Ziman's formula (on r2SCAN's electron-phonon coupling, with PBEsol's spin-orbit correction) predicts that HfScN2 in P4/mmm, No. 123 (spin-orbit: if heavy) has a phonon-limited TCR at 300 K (r2SCAN, including any SOC correction) of 0.471 % per K. r2SCAN+rVV10 predicts that RhSr2N in P4/mmm, No. 123 (remark: metallic, and in good metals electrons carry most of the heat) has a B/G of 2.26, a P-wave velocity V_P of 4.68 km/s, a speed of sound (transverse waves) of 2.47 km/s, a Debye-averaged speed of sound of 2.76 km/s, a θ_D of 275 K and a minimum lattice contribution to the thermal conductivity of 0.60 W m-1 K-1. G0W0@r2SCAN gives ordered CuSe0.5S0.5 in P-4m2, No. 115 a G0W0 electron inelastic scattering length at 5 eV of 4.7 nm, an inelastic lifetime τ of 2 eV holes in the G0W0 approximation of 2.2 fs and an inelastic scattering length of holes at 2 eV in the G0W0 approximation of 0.6 nm. r2SCAN+U gives weberite-type InNiNa2F7 in Pnma, No. 62 an average phonon frequency of the Na atoms of 177 cm^-1, an average phonon frequency of the Ni atoms of 248 cm^-1, an average phonon frequency of the In atoms of 179 cm^-1 and an average phonon frequency of the F atoms of 288 cm^-1.